DFT results

crystal & space group & case & theory & remark & result \\
\hline
MgFeSiO$_{4}$ & Imma, No. 74 & - & r2SCAN & - & formation energy per atom -2.52 eV atom⁻¹ \\
ordered Mg$_{0.2}$Zn$_{0.8}$O & C2/m, No. 12 & (100)-oriented surface, 4.3 Å slab & LDA & doubtful: it includes the strain energy of another functional's geometry & specific surface energy 2.63 J m⁻² \\
Rh$_{2}$IrPt$_{4}$Cu$_{2}$ & I4mm, No. 107 & - & r2SCAN+rVV10, from the optical spectrum & - & free-carrier plasma frequency ω$_{p}$ 6.28 eV \\
KCuS & R32, No. 155 & - & HSE06 & - & calculated E$_{g}$ (direct) 3.59 eV \\